{"compound": "CuBe", "space_group": "Pm-3m", "method": "PBEsol", "ρ(300 K) [μΩ·cm]": 4.0}
{"compound": "cubic In3S4", "space_group": "Fd-3m", "method": "r2SCAN", "ρ(300 K) [μΩ·cm]": 145.2}
{"compound": "tetragonal ordered Nb0.5Ta0.5Al3", "space_group": "P4/mmm", "method": "r2SCAN", "remark": "doubtful", "ρ(300 K) [μΩ·cm]": 26.7}
{"compound": "cubic Zr6AuIn", "space_group": "Pm-3", "method": "r2SCAN", "ρ(300 K) [μΩ·cm]": 49.0}
{"compound": "NbRuSi", "space_group": "I4mm", "method": "r2SCAN", "ρ(300 K) [μΩ·cm]": 44.9}
{"compound": "trigonal Zr4V2CN5", "space_group": "P3m1", "method": "PBEsol", "remark": "doubtful", "ρ(300 K) [μΩ·cm]": 90.9}
{"compound": "orthorhombic Mg2Cu", "space_group": "Fddd", "experiment": "resistivity 11.9 μΩ cm (298 K)", "method": "r2SCAN", "ρ(300 K) [μΩ·cm]": 6.4}
{"compound": "monoclinic Y2CoGa3", "space_group": "Cm", "method": "r2SCAN", "ρ(300 K) [μΩ·cm]": 69.8}
{"compound": "PtIn2", "space_group": "Fm-3m", "method": "PBEsol+SOC", "ρ(300 K) [μΩ·cm]": 6.4}
{"compound": "tetragonal NdMg12", "space_group": "I4/mmm", "method": "r2SCAN", "ρ(300 K) [μΩ·cm]": 13.0}
{"compound": "cubic Nb3Rh", "space_group": "Fm-3m", "method": "PBEsol", "ρ(300 K) [μΩ·cm]": 20.0}
{"compound": "cubic MgRh2Si", "space_group": "Fm-3m", "method": "r2SCAN", "ρ(300 K) [μΩ·cm]": 6.4}
{"compound": "rhombohedral BaRhAl2", "space_group": "R-3m", "method": "r2SCAN", "ρ(300 K) [μΩ·cm]": 30.0}
{"compound": "FeB-type LaCu", "method": "r2SCAN", "ρ(300 K) [μΩ·cm]": 86.0}
{"compound": "monoclinic Hf2V2C3", "space_group": "C2/m", "method": "r2SCAN", "ρ(300 K) [μΩ·cm]": 24.6}
{"compound": "Hf2AlC MAX phase", "space_group": "P63/mmc", "method": "r2SCAN", "ρ(300 K) [μΩ·cm]": 15.7}
{"compound": "tetragonal Hf2TiNi", "space_group": "P4mm", "method": "r2SCAN", "remark": "doubtful", "ρ(300 K) [μΩ·cm]": 93.0}
{"compound": "orthorhombic AuPt3", "space_group": "Pmmm", "method": "r2SCAN", "ρ(300 K) [μΩ·cm]": 13.1}
{"compound": "hexagonal Ta2GaB", "space_group": "P63/mmc", "method": "PBEsol", "ρ(300 K) [μΩ·cm]": 14.3}
{"compound": "Sc2Ir5P2", "space_group": "P4/mmm", "method": "r2SCAN", "ρ(300 K) [μΩ·cm]": 24.0}
{"compound": "tetragonal TiHfSb", "space_group": "I4mm", "method": "PBEsol", "ρ(300 K) [μΩ·cm]": 47.0}
{"compound": "trigonal Y2PdPt3Al2", "space_group": "P3m1", "method": "PBEsol+SOC", "ρ(300 K) [μΩ·cm]": 22.0}
{"compound": "rhombohedral TiMo6", "space_group": "R-3m", "system": "on the lattice of VMo6", "method": "PBEsol", "ρ(300 K) [μΩ·cm]": 6.0}
{"compound": "hexagonal Ti4AuZnC2", "space_group": "P-6m2", "method": "PBEsol", "ρ(300 K) [μΩ·cm]": 45.0}